AlIrMgTi (F-43m, no. 216) by r2SCAN (remark: without LO-TO splitting) -> top optical phonon 373 cm-1
MgRu2V (P4/mmm, no. 123) by PET-OMat-S (machine-learned potential) (remark: without LO-TO splitting) -> top optical phonon 320 cm-1
BaSrZr3O8 (Cm) by MACE-MPA-0 (machine-learned potential) (remark: without LO-TO splitting) -> top optical phonon 598 cm-1
PtSiTi (F-43m, no. 216), at 2 GPa by r2SCAN (remark: without LO-TO splitting) -> top optical phonon 301 cm-1